DFT results

TaRu4Al3 in P4/mmm, #123 was studied in r2SCAN, where its cell volume V equals 111.1 Å³, its number of formula units Z equals 1 and its volume per atom equals 13.89 Å³.
Within PBEsol, AlN is found to have a cell volume (Z = 2) of 42.14 Å³.
Within PBEsol, ordered Li2S0.5Se0.5 in P4/mmm, #123 is found to have a unit cell volume (6 atoms) of 97.63 Å³ and a volume per atom of 16.27 Å³.
Within GAM, VMoGe4 in C2/m, #12 is found to have a conventional cell volume (Z = 2) of 172.3 Å³ and a volume per atom of 14.36 Å³.
Within rev-vdW-DF2, In3PAsSb in Imm2, #44 is found to have a unit cell volume of 368.8 Å³ and a number of atoms in the cell of 12.
Within PBEsol, Tl4InGa3Se8 in P-42m, #111 is found to have a volume of the unit cell of 412.4 Å³, a number of formula units Z of 1 and a volume per atom of 25.77 Å³.
RbKCa2P2 in P4mm, #99 was studied in r2SCAN, where its unit-cell volume equals 193.4 Å³ and its number of formula units Z equals 1.
Within GFN1-xTB (tight binding), SiGe3 in P-4m2, #115 is found to have a volume of the unit cell of 94.88 Å³, a number of formula units Z of 1 and a volume per atom of 23.72 Å³.
Within r2SCAN+rVV10, RbAgThS3 in Cmcm, #63 is found to have a unit cell volume of 642.7 Å³ and a number of atoms in the cell of 24.
ZrNiRu2B2 in Cmmm, #65 was studied in r2SCAN, where its cell volume equals 142.1 Å³ and its number of formula units Z equals 2.
Within r2SCAN, Li4PtO4 in I4/m, #87 is found to have a cell volume V of 177.2 Å³, a number of atoms in the cell of 18 and a volume per atom of 9.846 Å³.
TlZnScF6 in Imma was studied in r2SCAN, where its unit cell volume (36 atoms) equals 603.0 Å³.
Within vdW-DF3-opt1, Hf4W in I4/m is found to have a cell volume (10 atoms) of 201.6 Å³.
CsTaS3 in Pnma, #62 was studied in r2SCAN+rVV10, where its unit-cell volume equals 576.4 Å³, its number of formula units Z equals 4 and its volume per atom equals 28.82 Å³.
Within HSE06, ZnSb2O6 in P-31m, #162 is found to have a volume of the unit cell (9 atoms) of 105.2 Å³ and a volume per atom of 11.69 Å³.
Within MS-B86bl, YScInAl in P4mm, #99 is found to have a unit-cell volume (Z = 1) of 92.41 Å³.
Rb2CuCoCl6 in P4/mmm was studied in r2SCAN+U+rVV10, where its volume of the conventional unit cell equals 230.0 Å³ and its number of atoms in the cell equals 10.
Within r2SCAN+D3(BJ), Ta2MoS2Se4 in P3m1, #156 is found to have a cell volume (Z = 1) of 191.4 Å³.
Within PET-OMat-S (machine-learned potential), InBi in P4/nmm, #129 is found to have a unit cell volume of 125.7 Å³ and a number of formula units Z of 2.
LiS8 in C2, #5 was studied in AM05, where its cell volume equals 392.1 Å³ and its number of atoms in the cell equals 18.
Within r2SCAN+SOC, Rb2TeBr4 in I4/mmm is found to have a conventional cell volume (Z = 2) of 555.4 Å³.
Ca4In2Te5 in R-3m, #166 was studied in r2SCAN, where its volume of the unit cell (hexagonal axes) equals 1074 Å³ and its number of atoms in the cell equals 33.
Within AM05, Sr3Mg2 in P4/mmm, #123 is found to have a volume of the conventional unit cell of 382.0 Å³ and a number of atoms in the cell of 10.
Within r2SCAN+rVV10, ScHfRuNi in F-43m, #216 is found to have a unit cell volume of 256.4 Å³ and a number of formula units Z of 4.